First-principles data

At the r2SCAN+U level, K₂VO₈P₂ in P4bm, no. 100 shows a principal EFG component V_zz at the K site of -1.91 ×10²¹ V/m², a quadrupole asymmetry parameter for potassium of 0.10, a magnitude of e²qQ/h at the K site of 2.79 MHz, a highest K NQR frequency of 1.40 MHz, a principal EFG component V_zz at the V site of 8.99 ×10²¹ V/m² and a quadrupole asymmetry parameter for vanadium of 0.00.
According to r2SCAN+rVV10, RuAg₂NaBr₈ in P2/m, no. 10 has a principal EFG component V_zz at the Na site of 0.41 ×10²¹ V/m², a quadrupole asymmetry parameter for sodium of 0.40, a magnitude of e²qQ/h at the Na site of 1.03 MHz, a highest Na NQR frequency of 0.527 MHz, a principal EFG component V_zz at the Ag site of -1.99 ×10²¹ V/m² and a quadrupole asymmetry parameter for silver of 0.34.
At the DFT (r2SCAN) level, LaSc3Ga4 in Pmma shows a principal EFG component V_zz at the La site of 7.98 ×10²¹ V/m², a quadrupole asymmetry parameter for lanthanum of 0.33, a magnitude of e²qQ/h at the La site of 39.8 MHz and a highest La NQR frequency of 8.43 MHz.
According to DFT (r2SCAN), magnesium tin nitride (MgSnN₂) in I4̄2d, no. 122 has a principal EFG component V_zz at the N site of -4.67 ×10²¹ V/m², a quadrupole asymmetry parameter for nitrogen of 0.83, a magnitude of e²qQ/h at the N site of 2.31 MHz and a highest N NQR frequency of 2.21 MHz.
According to DFT (r2SCAN), RhBaH₃ in C222₁, no. 20 has a principal EFG component V_zz at the Ba site of -7.74 ×10²¹ V/m², a quadrupole asymmetry parameter for barium of 0.10, a magnitude of e²qQ/h at the Ba site of 44.2 MHz, a highest Ba NQR frequency of 22.1 MHz, a principal EFG component V_zz at the Rh site of 11.5 ×10²¹ V/m² and a quadrupole asymmetry parameter for rhodium of 0.22.
At the DFT (r2SCAN) level, InNiCu₂S₄ in I4̄2m, no. 121 shows a principal EFG component V_zz at the S site of 4.15 ×10²¹ V/m², a quadrupole asymmetry parameter for sulfur of 0.87, a magnitude of e²qQ/h at the S site of 6.96 MHz and a highest S NQR frequency of 3.89 MHz.
According to DFT (r2SCAN), double perovskite barium dysprosium niobate has a principal EFG component V_zz at the Ba site of 0.00 ×10²¹ V/m², a principal EFG component V_zz at the Dy site of 0.00 ×10²¹ V/m², a principal EFG component V_zz at the Nb site of 0.00 ×10²¹ V/m², a principal EFG component V_zz at the O site of -1.27 ×10²¹ V/m², a quadrupole asymmetry parameter for oxygen of 0.00 and a magnitude of e²qQ/h at the O site of 0.786 MHz.
At the DFT (r2SCAN) level, Ba2Pd6InSn in C2/m shows a principal EFG component V_zz at the Ba site of 1.72 ×10²¹ V/m², a quadrupole asymmetry parameter for barium of 0.19, a magnitude of e²qQ/h at the Ba site of 9.82 MHz, a highest Ba NQR frequency of 4.94 MHz, a principal EFG component V_zz at the In site of -24.4 ×10²¹ V/m² and a quadrupole asymmetry parameter for indium of 0.07.
According to r2SCAN+rVV10, SnFr₂TeSe₂ in C2/m, no. 12 has a principal EFG component V_zz at the Sn site of -13.1 ×10²¹ V/m², a quadrupole asymmetry parameter for tin of 0.79, a principal EFG component V_zz at the Te site of 64.7 ×10²¹ V/m² and a quadrupole asymmetry parameter for tellurium of 0.03.
According to DFT (r2SCAN), Ga₃Ru₄Zr₂ in C2/m, no. 12 has a principal EFG component V_zz at the Zr site of 6.03 ×10²¹ V/m², a quadrupole asymmetry parameter for zirconium of 0.55, a magnitude of e²qQ/h at the Zr site of 25.7 MHz and a highest Zr NQR frequency of 7.31 MHz.
According to r2SCAN+U, PtMnGeO₆ in P3̄1c, no. 163 has a principal EFG component V_zz at the Mn site of -0.039 ×10²¹ V/m², a quadrupole asymmetry parameter for manganese of 0.00, a magnitude of e²qQ/h at the Mn site of 0.313 MHz, a highest Mn NQR frequency of 0.094 MHz, a principal EFG component V_zz at the Ge site of 0.79 ×10²¹ V/m² and a quadrupole asymmetry parameter for germanium of 0.00.
At the DFT (r2SCAN) level, Cs4TlCa3F12 in Im-3m shows a principal EFG component V_zz at the Cs site of 0.82 ×10²¹ V/m², a quadrupole asymmetry parameter for cesium of 0.00, a magnitude of e²qQ/h at the Cs site of 0.068 MHz, a highest Cs NQR frequency of 0.015 MHz, a principal EFG component V_zz at the Tl site of -0.035 ×10²¹ V/m² and a quadrupole asymmetry parameter for thallium of 0.03.
At the DFT (r2SCAN) level, Y4Ni2GaGe4 in C2/m shows a principal EFG component V_zz at the Ni site of -2.48 ×10²¹ V/m², a quadrupole asymmetry parameter for nickel of 0.59, a magnitude of e²qQ/h at the Ni site of 9.72 MHz, a highest Ni NQR frequency of 5.13 MHz, a principal EFG component V_zz at the Ga site of -6.12 ×10²¹ V/m² and a quadrupole asymmetry parameter for gallium of 0.48.
At the DFT (r2SCAN) level, IrSr₂K₃O₆ in C2/m, no. 12 shows a principal EFG component V_zz at the Sr site of 9.69 ×10²¹ V/m², a quadrupole asymmetry parameter for strontium of 0.07, a magnitude of e²qQ/h at the Sr site of 71.5 MHz and a highest Sr NQR frequency of 11.9 MHz.
According to DFT (r2SCAN), niobium tin carbide MAX phase in P6₃/mmc, no. 194 has a principal EFG component V_zz at the C site of 0.08 ×10²¹ V/m² and a quadrupole asymmetry parameter for carbon of 0.00.
According to DFT (r2SCAN), Zn₂RhMg₃Y₃ in P6̄2m, no. 189 has a principal EFG component V_zz at the Zn site of -1.23 ×10²¹ V/m², a quadrupole asymmetry parameter for zinc of 0.00, a magnitude of e²qQ/h at the Zn site of 3.64 MHz and a highest Zn NQR frequency of 1.09 MHz.